First-principles data

hybrid DFT (HSE06) run on LaAgSi (Immm) finished: calculated band-gap energy = 0.00 eV
DFT (r2SCAN) run on Sn substituting for Si at the NiSi(010)/Si(001) interface, 1.69×10¹⁴ per cm² (remark: an idealized interface; this method failed its lab check) finished: energy of segregation from the silicon interior to the interface = -0.43 eV, E(solute at interface) − E(solute in bulk NiSi) = -0.86 eV, impurity energy in bulk NiSi relative to bulk silicon = 0.43 eV, n-type SBH modulation by the interfacial dopant, relative to the undoped contact = -0.05 eV
DFT (r2SCAN) run on Tb2Co3Ge5 (Ibam) finished: average interband ε2 from 800 to 2500 nm = 28.1, average C_abs/V of a small sphere in water (λ = 700–1350 nm) = 6.1 μm² per μm³, average C_abs/V of a small sphere in water (λ = 400–700 nm) = 11.7 μm² per μm³
hybrid DFT (HSE06) run on Cd3Hg3S4Se2 (P3m1) finished: calculated Eg^dir = 0.566 eV
r2SCAN+U run on RbCrF₅ (Pmc2₁) finished: formation energy from the elements = -2.88 eV atom⁻¹
r2SCAN+U run on Cr₂VO₆ (Pbcn) finished: spin polarization of the current = 100 %
r2SCAN with HSE06 band edges run on BaSr₂GaO₄F (I4/mcm), nitrogen-for-oxygen substitution (N_O) finished: emission FWHM at 300 K for electron capture in charge state 0 = 0.60 eV
hybrid DFT (HSE06) run on iridium monoboride (IrB) (P6̄m2), (112̄0) facet, 13.6 Å film (remark: doubtful: it includes the strain energy of another functional's geometry) finished: surface energy = 2.36 J/m²
r2SCAN+U run on nickel gallium oxide (NiGa₂O₄) (R3m) finished: effective mass of holes in the a–b plane = 4.7 m0, hole effective mass along the c axis = 19 m0
DFT (LDA) run on Ca₂Co₃Au (R3̄m) finished: density of states within about 0.2 eV of the Fermi energy = 0.901 states/eV per atom, spin polarization near EF = -44.19 %, largest local spin magnetic moment μ_spin = 1.231 Bohr magnetons, MCA energy (positive for easy-axis anisotropy) = 0.077 meV per atom, magneto-crystalline anisotropy energy (MAE) per volume (positive values favour an easy axis) = 0.798 MJ/m³, orbital magnetic moment of the most magnetic element = 0.073 Bohr magnetons
DFT (r2SCAN) run on La₂YbRhO₆ (P2₁/c) finished: energy above hull (E_hull) = 10 meV per atom, cohesive energy = 6.21 eV atom⁻¹, density ρ = 7.97 g cm⁻³, formation energy per atom including spin-orbit coupling = -2.987 eV atom⁻¹
Boltzmann equation in PET-OMat, on a structure that the potential relaxed and DFT didn't run on Ba₂NiMoO₆ (Fm3̄m), temperature: 300, grain: 50 finished: average lattice thermal conductivity at 300 K from the Boltzmann transport equation with a machine-learned potential = 5.63 W/m·K, phonon thermal conductivity in the direction of highest conductivity at 300 K from Boltzmann transport calculations with an ML potential = 5.63 W/m·K, smallest eigenvalue of κ_lat (ML potential, phonon BTE, T = 300 K) = 5.63 W/m·K, κL,max/κL,min at 300 K (MLIP, BTE) = 1.00, mean phonon thermal conductivity κph at 300 K for isotopically pure material (Boltzmann transport, machine-learned force field) = 5.72 W/m·K, mean frequency-normalised phonon linewidth at 300 K from MLIP-based Boltzmann transport = 1.70 %
DFT (r2SCAN) run on K2Mg2PoO6 (C2/m) finished: energy offset between the first and second valence bands = 0.18 eV
r2SCAN+rVV10 and HSE06 run on C₄H₄CuN₄O₆ (Pmna) finished: ε∞ = 2.76, ionic part of the relative permittivity = 1.47, index of refraction (n) = 1.66, optical anisotropy Δn = 0.078, normal-incidence reflectance below the band gap = 0.062, αe = 17.2 Å³ per formula unit
r2SCAN+rVV10 run on C₇H₉NO (Pc) finished: electron band mass = 4.30 m0
r2SCAN+U run on Ni₂MnSnO₆ (R3) finished: valence band effective density of states Nv at 300 K = 8.6e+20 cm⁻³, energy separation to the next valence band of the same spin = 0.06 eV, energy distance to the opposite-spin VBM = 0.10 eV
r2SCAN+rVV10 run on Ra3PbSe4 (Cmmm) finished: energy above hull (E_hull) = 34 meV per atom, cohesive energy = 4.19 eV atom⁻¹, density ρ = 6.80 g cm⁻³, formation energy per atom including spin-orbit coupling = -1.793 eV atom⁻¹
DFT (PBEsol) run on CuInW₂Se₈ (C2/c) finished: formation energy from the elements = -0.16 eV atom⁻¹
HISS run on HfTa₂VC₃ (R3m), neutral vacant carbon site (Va_C) (next to 6 Ta), 28-atom cell finished: density of states within about 0.4 eV of the Fermi energy = 0.266 states/eV per atom
r2SCAN+rVV10 with HSE06 band edges run on P63/mmc BN(0001) on P41212 TeO2(101) finished: hole barrier from BN into TeO₂ = 0.32 eV, electron barrier from TeO₂ into BN = 1.71 eV
r2SCAN+U run on SrCr2(P2O7)2 (P-1) finished: bulk-to-shear modulus ratio = 1.61, longitudinal sound velocity = 6.56 km/s, transverse sound velocity = 3.83 km/s, mean sound speed = 4.24 km/s, characteristic Debye temperature Θ = 553 K, κL,min = 1.5 W/m·K
DFT (r2SCAN) run on MoIn₄ (Im3̄m) finished: interband ε2 at 0.5 eV = 16, interband ε2 at 0.75 eV = 13, interband ε2 at 1 eV = 12, interband ε2 at 1.25 eV = 11, interband ε2 at 1.5 eV = 12, interband ε2 at 2 eV = 18
revPBE0 run on Ba₂ZrPbO₆ (I4/m) finished: calculated Eg^dir = 4.495 eV
DFT (r2SCAN) run on Mg₅In₂ (Ibam) finished: bare intraband plasma frequency ħω_p = 5.26 eV, minimum Drude plasma frequency over polarization directions = 5.04 eV, energy of the lowest plasmon mode = 11.49 eV, localized surface plasmon resonance quality factor −ε1/ε2 at 633 nm = 0.93, total solar absorptance of an opaque surface = 25 %, fraction of daylight transmitted by a 10-nm-thick film = 12 %